Computed values

Task: estimate the DFT-PBEsol result for ScLaSe3 (P21/m).
Answer: formation energy -1.80 eV per atom